Simulation summary

Within DFT-r2SCAN, orthorhombic Eu3 Ir1 O7 [No. 63] is found to have a first-neighbor distance r(Ir–O) of 1.95 angstrom and a first-neighbor distance r(Eu–O) of 2.24 angstrom.
Within r2SCAN+rVV10 with HSE06 band edges, pyrite-type PdSb₂ (111)/zircon-type NbBO₄ (110) (remark: this method failed a lab check: a barrier's change between two metals on one substrate) is found to have an electron Schottky barrier of 0.72 eV and a hole Schottky barrier of 3.59 eV.
trigonal Br6 Na1 Rb1 U1 [No. 163] was studied in r2SCAN+U, where its average Bader volume of Rb equals 30.6 Å3, its average Bader volume of Na equals 9.8 Å3, its average Bader volume of U equals 20.3 Å3 and its average Bader volume of Br equals 44.6 Å3.
orthorhombic S5 Zr1 [No. 63] was studied in r2SCAN+D3(BJ), where its volume equals 22.2 Å^3/atom.
tetragonal As1 B2 P1 [No. 122] was studied in DFT-r2SCAN, where its K0 equals 155 GPa.
Within DFT-r2SCAN, rutile TaO₂ is found to have a ΔHf of -2.81 eV per atom.
Within PET-OMAD-S (machine-learned potential), hexagonal Ag1 Au5 [No. 189] (+1.5% shear strain between [0001] and [11-20]) is found to have a wavenumber of the lowest-lying optical phonon at the Brillouin zone centre (negative if imaginary) of 47.71 cm-1.
Within r2SCAN+rVV10, C2Br6Zn [P21/c] (at 2 GPa) is found to have a calculated band gap of 2.47 eV.
monoclinic Cs2 I6 K3 Na1 [No. 12] was studied in r2SCAN+rVV10, where its main component Vzz of the EFG tensor at Cs equals 0.68 ×10²¹ V/m², its asymmetry parameter η of the Cs EFG tensor equals 0.71, its Cs quadrupolar coupling constant CQ (absolute value) equals 0.057 MHz, its max. NQR freq. (Cs) equals 0.012 MHz, its main component Vzz of the EFG tensor at Na equals -0.24 ×10²¹ V/m² and its asymmetry parameter η of the Na EFG tensor equals 0.45.
Within DFT-r2SCAN, tetragonal C2 Sc1 W1 [No. 141] is found to have a magnetic moment of 0.00 μB/atom.
Within DFT-HSE06, monoclinic Bi2 O12 Sr2 Ti3 Zn1 [No. 8] is found to have a calculated band gap of 4.08 eV.
tetragonal Ba1 Cd1 F1 P1 [No. 129] (at 300 K) was studied in DFT-r2SCAN, where its median heat-carrier MFP equals 31 nm, its median group velocity of heat-carrying phonons equals 2.0 km s⁻¹ and its median lifetime of the phonons responsible for heat conduction equals 14 ps.
Within r2SCAN+rVV10, triclinic B22 Br7 F2 H2 N22 Sb5 [No. 1] is found to have a ΔHf of -1.24 eV per atom.
Within DSH+SOC, La4S2TeSeH4 [C2/m] (+0.75% biaxial strain in the (010) plane) is found to have a calculated Eg^dir of 2.961 eV.
Within DFT-r2SCAN, tetragonal Ca1 Pd2 Zn2 [No. 139] is found to have a Ca 3d partial density of states at the Fermi level per eV per Ca atom of 0.46, a Pd 4d partial density of states at the Fermi level per eV per Pd atom of 0.16 and a Zn 3d partial density of states at the Fermi level per eV per Zn atom of 0.009.
trigonal Br2 C1 Gd1 Y1 [No. 156] was studied in r2SCAN+rVV10, where its E_exfol equals 14.9 meV/Å², its exfoliation energy per atom equals 37 meV/atom, its exfoliation energy from a more stable stacking equals 15.2 meV/Å² and its electrostatic potential step across the monolayer equals 0.18 eV.
orthorhombic La5 Sb2 Sn2 [No. 64] was studied in r2SCAN+rVV10, where its density of electronic states at εF equals 0.72 per eV per atom.
Within MS-B86bl, orthorhombic Pd1 S1 Si1 [No. 29] is found to have a calculated band gap of 0.65 eV.
monoclinic Cl6 Cs1 Rb2 V1 [No. 11] was studied in r2SCAN+U+rVV10, where its E_hull equals 58 meV/atom and its ρ_calc equals 2.72 g/cm^3.
Within DFT-r2SCAN, tetragonal Al1 Co9 V2 [No. 123] is found to have a width of the hyperbolic frequency range of 0.00 eV and an average interband contribution to Im(ε) in the 800–2500 nm range of 50.
Within DFT-r2SCAN, monoclinic Co6 Ir1 [No. 12] is found to have a ρ_calc of 11.25 g/cm^3, a cohesive energy (E_coh) of 5.05 eV per atom and a density of states at the Fermi level of 0.70 per eV per atom.
Within HSE06 + spin-orbit coupling, In₀.₆₂₅Ga₀.₃₇₅P₀.₄₃₇₅Sb₀.₅₆₂₅/In₀.₆₈₇₅Al₀.₃₁₂₅P₀.₁₈₇₅Sb₀.₈₁₂₅, (001) orientation, at the in-plane lattice constant of Al₀.₇₅Ga₀.₂₅Sb is found to have a band offset CBM(second layer) − CBM(first layer) of 0.392 eV, a band offset VBM(first layer) − VBM(second layer) of -0.132 eV, a calculated band gap Eg of the first layer of 0.437 eV and a calculated band gap Eg of the second layer of 0.698 eV.
Within DFT-r2SCAN, monoclinic Al1 O6 Sc1 Y2 [No. 14] is found to have a conduction-band effective mass along b of 1.2 m₀, an effective electron mass at 8° to the a* axis of 1.2 m₀ and an effective mass mn* for electrons 8° away from the c axis of 2.7 m₀.
Within DFT-r2SCAN, tetragonal Ag1 Ca1 Ga2 Pt1 [No. 129] is found to have a K0 of 88 GPa.
Within HSE06 + spin-orbit coupling, rhombohedral ordered Mg₀.₂Cd₀.₈Se [No. 160] is found to have an intrinsic electron or hole concentration at 900 K of 7.9e+14 cm⁻³.
Within PBEsol+D3, the (11-20) surface of GaAlPAs [P3m1] (3.9 Å film) is found to have a calculated Eg^dir of 2.070 eV.
Within r2SCAN+rVV10, rhombohedral Br6 Sn1 Tl3 [No. 148] is found to have a volume of 35.4 Å^3/atom.
monoclinic Hf1 N4 Na2 U1 [No. 10] was studied in DFT-r2SCAN, where its E_hull equals 0.0 meV/atom, its cohesive energy (E_coh) equals 5.45 eV per atom, its ρ_calc equals 7.84 g/cm^3 and its heat of formation with spin-orbit effects included equals -1.340 eV per atom.
Within DFT-r2SCAN, Cd3BeS4 [P-43m] is found to have a C11 of 88.3 GPa, a C12 of 57.7 GPa and a C44 of 32.9 GPa.
Within r2SCAN + spin-orbit coupling, mobile electrons in rock-salt RbH is found to have a thermopower S with 1e+18 carriers/cm³ at 300 K of -524 uV/K, a thermopower S with 1e+19 carriers/cm³ at 300 K of -327 uV/K, a thermopower S with 1e+20 carriers/cm³ at 300 K of -146 uV/K and a thermopower S with 1e+21 carriers/cm³ at 300 K of -39 uV/K.
cubic Cs3 O3 Sb1(100) surface [No. 198] (O termination above Cs, SbO and O, from the bulk band edges) was studied in r2SCAN+rVV10, where its CBM depth below vacuum equals 0.88 eV.
Within DFT-HSE06, rhombohedral Ir3 Sn2 Ti2(112̄0) surface [No. 160] (6.6 Å film) is found to have a calculated band gap of 0.00 eV.